DFT results

| Crystal | Space group | Case | Method | Remark | Result |
|---|---|---|---|---|---|
| ordered In<sub>0.875</sub>Ga<sub>0.125</sub>Se<sub>0.5</sub>S<sub>0.5</sub> | #156 | +3% biaxial strain in the (0001) plane | r2SCAN+D3(BJ) | - | hole mass (harmonic mean over directions) 0.261 m_e; energy relative to the unstrained cell 13.26 meV/atom; mean in-plane stress, positive in tension 2.502 GPa |
| Cd2MnI2Cl4 | C2/m | - | rVV10 | doubtful | hole mass (harmonic mean over directions) 1.213 m_e |
| Te<sub>3</sub>SeO<sub>8</sub> | #5 | - | PBEsol | doubtful | hole mass (harmonic mean over directions) 2.251 m_e |
| ordered Cs<sub>1.5</sub>Rb<sub>0.5</sub>N<sub>3</sub>Cl | #75 | - | r2SCAN | doubtful | hole mass (harmonic mean over directions) 2.737 m_e |
| Na<sub>2</sub>H<sub>4</sub>InO<sub>4</sub>I | #129 | - | SCAN | - | hole mass (harmonic mean over directions) 1.382 m_e |
| SnPbGeTe<sub>3</sub> | #9 | - | WC | doubtful | hole mass (harmonic mean over directions) 0.133 m_e |
| In<sub>3</sub>Ga<sub>3</sub>As<sub>2</sub>P<sub>4</sub> | #25 | - | PBEsol | - | hole mass (harmonic mean over directions) 0.121 m_e; shear modulus (Hill average) 37.59 GPa; Young's modulus (Hill average) 95.68 GPa; Poisson's ratio (Hill average) 0.273; Vickers hardness (empirical estimate) 5.676 GPa |
| Cs2Ag2HfS4 | C222 | - | PBEsol | - | hole mass (harmonic mean over directions) 0.883 m_e; shear modulus (Hill average) 15.34 GPa; Young's modulus (Hill average) 38.68 GPa; highest zone-centre vibration of the computed cell 363.7 cm⁻¹; Poisson's ratio (Hill average) 0.261; longitudinal speed of sound in a polycrystal 3.013 km/s |
| rhombohedral potassium metaniobate | - | -3% biaxial strain in the (11-20) plane | r2SCAN+D3(BJ) | doubtful | hole mass (harmonic mean over directions) 1.483 m_e |
| C<sub>46</sub>H<sub>26</sub>Br<sub>6</sub>N<sub>8</sub>O<sub>12</sub> | #2 | - | vdW-DF2 | doubtful | hole mass (harmonic mean over directions) 6.872 m_e |
| Rb<sub>2</sub>MgC<sub>2</sub>O<sub>6</sub> | #166 | - | TPSS | doubtful | hole mass (harmonic mean over directions) 1.908 m_e |
| GaBN<sub>2</sub> | #39 | on the lattice of AlBN2 | LDA | doubtful | hole mass (harmonic mean over directions) 1.093 m_e |
| ordered NbReS<sub>3.5</sub>Te<sub>0.5</sub> | #6 | +1.5% uniaxial strain along [010], other dimensions held | rVV10 | doubtful: the gap is so narrow that the bands may be inverted | hole mass (harmonic mean over directions) 1.014 m_e |
| hexagonal boron nitride | - | - | LDA | doubtful | hole mass (harmonic mean over directions) 0.896 m_e |
| Cu<sub>2</sub>TiS<sub>2</sub>Te | #44 | - | WC | - | hole mass (harmonic mean over directions) 0.564 m_e |
| ordered Ba<sub>2</sub>AgAs<sub>0.5</sub>P<sub>0.5</sub> | #10 | - | HISS | doubtful | hole mass (harmonic mean over directions) 0.817 m_e |
| Ba<sub>2</sub>CaB<sub>2</sub>O<sub>6</sub> | #166 | - | PBEsol | - | hole mass (harmonic mean over directions) 1.487 m_e; shear modulus (Hill average) 19.77 GPa; Young's modulus (Hill average) 55.16 GPa; elastic constant C11 175.7 GPa; elastic constant C12 115.2 GPa |
| barium fluorogermanate | #148 | - | LDA | doubtful | hole mass (harmonic mean over directions) 6.237 m_e |
| Na<sub>8</sub>Mo<sub>2</sub>N<sub>4</sub>SO<sub>3</sub> | #1 | at 7.5 GPa | PBEsol | doubtful | hole mass (harmonic mean over directions) 5.390 m_e |
| NaSrP | P-62m | - | LDA | - | hole mass (harmonic mean over directions) 0.292 m_e |
| InSnGaF<sub>6</sub> | #143 | - | r2SCAN+rVV10 | doubtful | hole mass (harmonic mean over directions) 3.845 m_e |
| GaB<sub>3</sub>N<sub>4</sub> | #44 | at 8 GPa | r2SCAN+D3(BJ) | - | hole mass (harmonic mean over directions) 0.759 m_e |
| C<sub>18</sub>H<sub>8</sub>B<sub>2</sub>N<sub>4</sub>O<sub>4</sub> | #2 | at 1 GPa | EV93 | doubtful | hole mass (harmonic mean over directions) 1.077 m_e |
| C-type lutetium disilicate | - | - | r2SCAN+D3(BJ)-ATM | - | hole mass (harmonic mean over directions) 2.730 m_e |